{"compound": "TaIr2", "space_group": "Cmcm", "method": "PET-OMat-S (machine-learned potential)", "VRH shear modulus G [GPa]": 140.0, "VRH-averaged elastic modulus E [GPa]": 359.9, "Hill-averaged Poisson ratio": 0.285, "speed of sound (longitudinal, polycrystalline) [km s⁻¹]": 4.817, "transverse sound velocity vt of the polycrystalline aggregate [km s⁻¹]": 2.641, "θD^el [K]": 350.9}
{"compound": "TiTaMn4", "space_group": "F-43m", "method": "SevenNet-0 (machine-learned potential)", "VRH shear modulus G [GPa]": 33.81, "VRH-averaged elastic modulus E [GPa]": 95.99, "C11 [GPa]": 241.8, "C12 [GPa]": 177.6, "C44 [GPa]": 35.01, "Hill-averaged Poisson ratio": 0.420}
{"compound": "RbLiZnS2", "space_group": "I-4m2", "method": "DFT-PBEsol", "VRH shear modulus G [GPa]": 21.21, "VRH-averaged elastic modulus E [GPa]": 52.52, "C11 [GPa]": 81.74, "C12 [GPa]": 11.01, "C13 [GPa]": 17.02}
{"compound": "half-Heusler TiNiGe", "space_group": "F-43m", "method": "PBE0", "VRH shear modulus G [GPa]": 96.29, "VRH-averaged elastic modulus E [GPa]": 242.1, "C11 [GPa]": 273.7, "C12 [GPa]": 112.5, "C44 [GPa]": 108.5, "Hill-averaged Poisson ratio": 0.257}
{"compound": "Ca2HgO3", "space_group": "R-3m", "method": "SevenNet-0 (machine-learned potential)", "VRH shear modulus G [GPa]": 14.17, "VRH-averaged elastic modulus E [GPa]": 40.08, "C11 [GPa]": 108.6, "C12 [GPa]": 48.61, "C13 [GPa]": 54.39, "C33 [GPa]": 197.7}
{"compound": "CuAgCdSnS4", "space_group": "I-4", "method": "vdW-DF-cx", "VRH shear modulus G [GPa]": 15.86, "VRH-averaged elastic modulus E [GPa]": 44.20, "highest phonon frequency at q = 0 for the cell used in the calculation [cm⁻¹]": 324.5, "mixing energy relative to Cu2CdSnS4 and Ag2CdSnS4 in the I-42m structure [meV per atom]": -2.082, "Hill-averaged Poisson ratio": 0.393, "speed of sound (longitudinal, polycrystalline) [km s⁻¹]": 4.304}
{"compound": "Zr3RhCo2Ga3", "space_group": "P-62m", "method": "PET-OMat-S (machine-learned potential)", "VRH shear modulus G [GPa]": 62.81, "VRH-averaged elastic modulus E [GPa]": 164.4, "C11 [GPa]": 225.7, "C12 [GPa]": 89.07, "C13 [GPa]": 122.6, "C33 [GPa]": 170.8}
{"compound": "Hf2TiFe4Ge4", "space_group": "Immm", "method": "MACE-MPA-0 (machine-learned potential)", "VRH shear modulus G [GPa]": 65.53, "VRH-averaged elastic modulus E [GPa]": 172.4, "Hill-averaged Poisson ratio": 0.315, "speed of sound (longitudinal, polycrystalline) [km s⁻¹]": 5.079, "transverse sound velocity vt of the polycrystalline aggregate [km s⁻¹]": 2.638, "θD^el [K]": 358.6}
{"compound": "Y10BC", "space_group": "C2/m", "method": "SevenNet-l3i5 (machine-learned potential)", "VRH shear modulus G [GPa]": 16.05, "VRH-averaged elastic modulus E [GPa]": 42.99, "highest phonon frequency at q = 0 for the cell used in the calculation [cm⁻¹]": 428.6, "Hill-averaged Poisson ratio": 0.339, "speed of sound (longitudinal, polycrystalline) [km s⁻¹]": 3.822, "transverse sound velocity vt of the polycrystalline aggregate [km s⁻¹]": 1.885}
{"compound": "InAl7As7P", "space_group": "Cm", "method": "PET-OMat-S (machine-learned potential)", "VRH shear modulus G [GPa]": 38.21, "VRH-averaged elastic modulus E [GPa]": 96.05, "Hill-averaged Poisson ratio": 0.257, "hardness (Vickers, empirical estimate) [GPa]": 5.770, "speed of sound (longitudinal, polycrystalline) [km s⁻¹]": 5.588, "transverse sound velocity vt of the polycrystalline aggregate [km s⁻¹]": 3.197}
{"compound": "SrMgAg2In2", "space_group": "P-3m1", "method": "PET-MAD-S 1.6 (machine-learned potential)", "VRH shear modulus G [GPa]": 18.65, "VRH-averaged elastic modulus E [GPa]": 49.41, "C11 [GPa]": 96.78, "C12 [GPa]": 50.70, "C13 [GPa]": 23.24, "C33 [GPa]": 59.07}
{"compound": "CaBiS2Cl", "space_group": "C2/m", "method": "MACE-MPA-0 (machine-learned potential)", "VRH shear modulus G [GPa]": 12.88, "VRH-averaged elastic modulus E [GPa]": 32.88, "Hill-averaged Poisson ratio": 0.276, "speed of sound (longitudinal, polycrystalline) [km s⁻¹]": 3.146, "transverse sound velocity vt of the polycrystalline aggregate [km s⁻¹]": 1.750, "θD^el [K]": 192.2}
{"compound": "Ti2NbVO8", "space_group": "P2/m", "method": "MACE-MPA-0 (machine-learned potential)", "VRH shear modulus G [GPa]": 62.51, "VRH-averaged elastic modulus E [GPa]": 165.7, "Hill-averaged Poisson ratio": 0.326, "speed of sound (longitudinal, polycrystalline) [km s⁻¹]": 7.322, "transverse sound velocity vt of the polycrystalline aggregate [km s⁻¹]": 3.725, "θD^el [K]": 554.0}
{"compound": "PtPd2Ga", "space_group": "Fmmm", "method": "PET-MAD-S 1.6 (machine-learned potential)", "VRH shear modulus G [GPa]": 50.00, "VRH-averaged elastic modulus E [GPa]": 136.4, "highest phonon frequency at q = 0 for the cell used in the calculation [cm⁻¹]": 232.6, "Hill-averaged Poisson ratio": 0.364, "speed of sound (longitudinal, polycrystalline) [km s⁻¹]": 4.190, "transverse sound velocity vt of the polycrystalline aggregate [km s⁻¹]": 1.936}
{"compound": "TaAu5", "space_group": "P-62m", "method": "PET-MAD-S 1.6 (machine-learned potential)", "VRH shear modulus G [GPa]": 43.27, "VRH-averaged elastic modulus E [GPa]": 118.8, "C11 [GPa]": 227.2, "C12 [GPa]": 132.3, "C13 [GPa]": 117.4, "C33 [GPa]": 217.0}
{"compound": "Ca2CdI2Br4", "space_group": "C2/m", "method": "SevenNet-l3i5+D3(BJ) (machine-learned potential)", "VRH shear modulus G [GPa]": 7.01, "VRH-averaged elastic modulus E [GPa]": 18.11, "highest phonon frequency at q = 0 for the cell used in the calculation [cm⁻¹]": 218.4, "mixing energy relative to Ca2CdI6 and Ca2CdBr6 in the C2/m structure [meV per atom]": 7.522, "Hill-averaged Poisson ratio": 0.292}
{"compound": "ScW2Si2", "space_group": "P4/mbm", "method": "PET-MAD-S 1.6 (machine-learned potential)", "VRH shear modulus G [GPa]": 106.8, "VRH-averaged elastic modulus E [GPa]": 271.3, "C11 [GPa]": 316.2, "C12 [GPa]": 95.25, "C13 [GPa]": 154.8, "C33 [GPa]": 347.4}
{"compound": "Co3Pd2Si5", "space_group": "P4/mmm", "system": "lattice fixed to that of Co3Ni2Si5", "method": "PET-OMat-S (machine-learned potential)", "VRH shear modulus G [GPa]": 50.38, "VRH-averaged elastic modulus E [GPa]": 143.0, "C11 [GPa]": 323.3, "C12 [GPa]": 294.2, "C13 [GPa]": 261.1, "C33 [GPa]": 388.7}
{"compound": "Sc2RuZn2", "space_group": "I4/mmm", "method": "PET-MAD-S 1.6 (machine-learned potential)", "remark": "doubtful: it relaxed to a cell whose proportions differ from the given one's by over 8%", "VRH shear modulus G [GPa]": 46.13, "VRH-averaged elastic modulus E [GPa]": 119.3, "C11 [GPa]": 167.0, "C12 [GPa]": 66.23, "C13 [GPa]": 72.58, "C33 [GPa]": 119.2}
{"compound": "SiSn", "space_group": "F-43m", "method": "GFN1-xTB (tight binding)", "VRH shear modulus G [GPa]": 23.60, "VRH-averaged elastic modulus E [GPa]": 63.04, "C11 [GPa]": 85.35, "C12 [GPa]": 53.26, "C44 [GPa]": 30.56, "Hill-averaged Poisson ratio": 0.336}
{"compound": "CaPtAl3", "space_group": "I4mm", "method": "PET-OMAD-S (machine-learned potential)", "VRH shear modulus G [GPa]": 30.47, "VRH-averaged elastic modulus E [GPa]": 80.83, "C11 [GPa]": 99.82, "C12 [GPa]": 50.57, "C13 [GPa]": 73.43, "C33 [GPa]": 124.7}
{"compound": "MnAl6Pb2", "space_group": "P-62m", "method": "MACE-MPA-0 (machine-learned potential)", "remark": "doubtful: it relaxed to a cell whose proportions differ from the given one's by over 8%", "VRH shear modulus G [GPa]": 11.20, "VRH-averaged elastic modulus E [GPa]": 31.50, "C11 [GPa]": 71.35, "C12 [GPa]": 56.64, "C13 [GPa]": 46.62, "C33 [GPa]": 63.73}
{"compound": "La3Rh2ZnGa2", "space_group": "Ima2", "method": "PET-OMat-S (machine-learned potential)", "VRH shear modulus G [GPa]": 12.33, "VRH-averaged elastic modulus E [GPa]": 34.48, "highest phonon frequency at q = 0 for the cell used in the calculation [cm⁻¹]": 167.1, "E − E(Amm2 ordering) [meV per atom]": -3.012, "Hill-averaged Poisson ratio": 0.399, "speed of sound (longitudinal, polycrystalline) [km s⁻¹]": 3.168}
{"compound": "SrLa2Se4", "space_group": "Fd-3m", "method": "DFT-PBEsol", "VRH shear modulus G [GPa]": 7.52, "VRH-averaged elastic modulus E [GPa]": 21.33, "C11 [GPa]": 47.71, "C12 [GPa]": 41.96, "C44 [GPa]": 13.98}